ZnIn3AsTe4 in P1 by HSE06 + SOC -> undoped Seebeck coefficient (600 K) -630 μV/K, undoped Seebeck coefficient (900 K) -393 μV/K
Ag2S3Te in No. 9 by r2SCAN + SOC -> undoped Seebeck coefficient (900 K) -426 μV/K
stannum indium sulfide in No. 160 by HSE06 + SOC -> undoped Seebeck coefficient (900 K) -573 μV/K
Cu2ZrTeSe2 in C2/m by HSE06 + SOC -> undoped Seebeck coefficient (third, 300 K) -556 μV/K, undoped Seebeck coefficient (third, 600 K) -395 μV/K, undoped Seebeck coefficient (third, 900 K) -305 μV/K
bismuth copper oxytelluride in No. 129 by HSE06 + SOC -> undoped Seebeck coefficient (a, 300 K) -42 μV/K, undoped Seebeck coefficient (a, 600 K) -27 μV/K, undoped Seebeck coefficient (a, 900 K) -15 μV/K, undoped Seebeck coefficient (c, 300 K) -178 μV/K, undoped Seebeck coefficient (c, 600 K) -186 μV/K, undoped Seebeck coefficient (c, 900 K) -188 μV/K
CuNiS3Sb in No. 19 by r2SCAN + SOC (remark: The undoped crystal's own electrons and holes change the coefficient by 10 μV/K or more up to 10¹⁹ per cm³ at 600 K and up to 10²⁰ at 900 K, and the second set's often at heavier doping and lower temperature too. Those values hang on the gap, and on giving electrons and holes the same relaxation time. r2SCAN usually makes a gap too narrow) -> undoped Seebeck coefficient (a, 300 K) 148 μV/K, undoped Seebeck coefficient (a, 600 K) 134 μV/K, undoped Seebeck coefficient (a, 900 K) 115 μV/K, undoped Seebeck coefficient (b, 300 K) -273 μV/K, undoped Seebeck coefficient (b, 600 K) 42 μV/K, undoped Seebeck coefficient (b, 900 K) 73 μV/K
CuScSe3Sr in No. 11 by r2SCAN + SOC (remark: The undoped crystal's own electrons and holes change the coefficient by 10 μV/K or more up to 10¹⁸ per cm³ at 600 K and up to 10¹⁹ at 900 K, and the second set's often at heavier doping and lower temperature too. Those values, of which some even have their sign reversed, hang on the gap, and on giving electrons and holes the same relaxation time. r2SCAN usually makes a gap too narrow. HSE06 gives these bands a gap of 1.27 eV) -> undoped Seebeck coefficient (third, 300 K) 712 μV/K, undoped Seebeck coefficient (third, 600 K) 461 μV/K, undoped Seebeck coefficient (third, 900 K) 397 μV/K
silver copper sulfide in No. 63 by HSE06 + SOC -> undoped Seebeck coefficient (a, 600 K) 378 μV/K, undoped Seebeck coefficient (a, 900 K) 94 μV/K, undoped Seebeck coefficient (c, 600 K) -776 μV/K, undoped Seebeck coefficient (c, 900 K) -614 μV/K
BNdPt3 in No. 99 by HSE06 -> undoped Seebeck coefficient (300 K) 0 μV/K, undoped Seebeck coefficient (600 K) 1 μV/K, undoped Seebeck coefficient (900 K) 1 μV/K
AsIn3Se4Zn in No. 1 by HSE06 + SOC -> undoped Seebeck coefficient (900 K) -595 μV/K
BiSe3Te in No. 11 by HSE06 + SOC -> undoped Seebeck coefficient (third, 300 K) -9 μV/K, undoped Seebeck coefficient (third, 600 K) -18 μV/K, undoped Seebeck coefficient (third, 900 K) -24 μV/K
Cd2HgTe3 in No. 9 by HSE06 + SOC -> undoped Seebeck coefficient (600 K) -439 μV/K, undoped Seebeck coefficient (900 K) -284 μV/K
AsSbSe3 in No. 11 by HSE06 + SOC -> undoped Seebeck coefficient (third, 300 K) -505 μV/K, undoped Seebeck coefficient (third, 600 K) -141 μV/K, undoped Seebeck coefficient (third, 900 K) -109 μV/K
InAl2Sb3 in Cc by r2SCAN + SOC (remark: The undoped crystal's own electrons and holes change the coefficient by 10 μV/K or more up to 10¹⁸ per cm³ at 900 K, and the second set's often at heavier doping and lower temperature too. Those values hang on the gap, and on giving electrons and holes the same relaxation time. r2SCAN usually makes a gap too narrow. HSE06 gives these bands a gap of 1.39 eV) -> undoped Seebeck coefficient (best conducting, 600 K) -391 μV/K, undoped Seebeck coefficient (best conducting, 900 K) -278 μV/K, undoped Seebeck coefficient (second, 600 K) -310 μV/K, undoped Seebeck coefficient (second, 900 K) -210 μV/K, undoped Seebeck coefficient (third, 600 K) -156 μV/K, undoped Seebeck coefficient (third, 900 K) -97 μV/K
cobalt diarsenide in No. 14 by r2SCAN + SOC (remark: The undoped crystal's own electrons and holes change the coefficient by 10 μV/K or more up to 10¹⁸ per cm³ at 300 K, up to 10²⁰ at 600 K and up to 10²⁰ at 900 K, and the second set's often at heavier doping and lower temperature too. Those values, of which some even have their sign reversed, hang on the gap, and on giving electrons and holes the same relaxation time. r2SCAN usually makes a gap too narrow. HSE06 gives these bands a gap of 0.28 eV) -> undoped Seebeck coefficient (300 K) 81 μV/K, undoped Seebeck coefficient (600 K) -1 μV/K, undoped Seebeck coefficient (900 K) -34 μV/K
SnP2S6 in R3 by r2SCAN + SOC -> undoped Seebeck coefficient (a, 900 K) -43 μV/K, undoped Seebeck coefficient (c, 900 K) -654 μV/K